DFT results

## Sr2MgIn8 [P4/mmm]
r²SCAN results
Sr 4d PDOS at EF (states/eV/Sr atom): 0.45
In 5s PDOS at EF (states/eV/In atom): 0.11
In 5p PDOS at EF (states/eV/In atom): 0.39

## CaCrCoP2 [I-4m2, No. 119]
r²SCAN results
Ca 3d PDOS at EF (states/eV/Ca atom): 0.19
Cr 3d PDOS at EF (states/eV/Cr atom): 0.52
Co 3d PDOS at EF (states/eV/Co atom): 0.79
P 3p PDOS at EF (states/eV/P atom): 0.23

## MgHf3Zr4N8 [R-3m, No. 166]
r²SCAN results
Hf 5d PDOS at EF (states/eV/Hf atom): 0.31
Zr 4d PDOS at EF (states/eV/Zr atom): 0.61
N 2p PDOS at EF (states/eV/N atom): 0.099

## Na3CuTi3S8 [R-3m, No. 166]
r²SCAN results
Cu 3d PDOS at EF (states/eV/Cu atom): 0.65
Ti 3d PDOS at EF (states/eV/Ti atom): 1.13
S 3p PDOS at EF (states/eV/S atom): 0.18

## Ca3Au2Si4 [C2/m, No. 12]
r²SCAN results
Ca 3d PDOS at EF (states/eV/Ca atom): 0.36
Au 5d PDOS at EF (states/eV/Au atom): 0.088
Si 3p PDOS at EF (states/eV/Si atom): 0.35

## Zr3NbN [Pm-3m, No. 221]
r²SCAN results
Zr 4d PDOS at EF (states/eV/Zr atom): 0.48
Nb 4d PDOS at EF (states/eV/Nb atom): 0.94
N 2p PDOS at EF (states/eV/N atom): 0.031

## LaNiIrGa2 [I-4m2, No. 119]
r²SCAN results
La 5d PDOS at EF (states/eV/La atom): 0.99
La 4f PDOS at EF (states/eV/La atom): 0.093
Ni 3d PDOS at EF (states/eV/Ni atom): 0.53
Ir 5d PDOS at EF (states/eV/Ir atom): 0.49
Ga 4s PDOS at EF (states/eV/Ga atom): 0.043
Ga 4p PDOS at EF (states/eV/Ga atom): 0.44

## YSc2RhAl3Si2 [Amm2, No. 38]
r²SCAN results
Y 4d PDOS at EF (states/eV/Y atom): 0.42
Sc 3d PDOS at EF (states/eV/Sc atom): 0.54
Rh 4d PDOS at EF (states/eV/Rh atom): 0.28
Al 3p PDOS at EF (states/eV/Al atom): 0.16
Si 3p PDOS at EF (states/eV/Si atom): 0.076

## YMg5Ag6 [P2/m, No. 10]
r²SCAN results
Y 4d PDOS at EF (states/eV/Y atom): 1.21
Ag 4d PDOS at EF (states/eV/Ag atom): 0.036

## Co2Ni8Zn [C2/m, No. 12]
r²SCAN results
Co 3d PDOS at EF (states/eV/Co atom): 0.86
Ni 3d PDOS at EF (states/eV/Ni atom): 0.79
Zn 3d PDOS at EF (states/eV/Zn atom): 0.015

## V2FePd5 [Pbam, No. 55]
r²SCAN results
V 3d PDOS at EF (states/eV/V atom): 1.20
Fe 3d PDOS at EF (states/eV/Fe atom): 0.57
Pd 4d PDOS at EF (states/eV/Pd atom): 0.27

## InTa2Se4 [Imm2, No. 44]
r²SCAN+rVV10 results
In 5s PDOS at EF (states/eV/In atom): 0.031
In 5p PDOS at EF (states/eV/In atom): 0.083
Ta 5d PDOS at EF (states/eV/Ta atom): 0.97
Se 4p PDOS at EF (states/eV/Se atom): 0.098

## Ni3Pt2Zn4 [C2/m, No. 12]
r²SCAN results
Ni 3d PDOS at EF (states/eV/Ni atom): 0.76
Pt 5d PDOS at EF (states/eV/Pt atom): 0.30
Zn 3d PDOS at EF (states/eV/Zn atom): 0.011

## YNi9Cu2 [P4/mbm]
r²SCAN results
Y 4d PDOS at EF (states/eV/Y atom): 0.30
Ni 3d PDOS at EF (states/eV/Ni atom): 0.59
Cu 3d PDOS at EF (states/eV/Cu atom): 0.095

## Ta2NbRu [Fm-3m, No. 225]
r²SCAN results
Ta 5d PDOS at EF (states/eV/Ta atom): 0.31
Nb 4d PDOS at EF (states/eV/Nb atom): 0.86
Ru 4d PDOS at EF (states/eV/Ru atom): 0.55

## CaRh2Ga9 [P6/mmm, No. 191]
r²SCAN results
Ca 3d PDOS at EF (states/eV/Ca atom): 0.21
Rh 4d PDOS at EF (states/eV/Rh atom): 0.28
Ga 4s PDOS at EF (states/eV/Ga atom): 0.055
Ga 4p PDOS at EF (states/eV/Ga atom): 0.13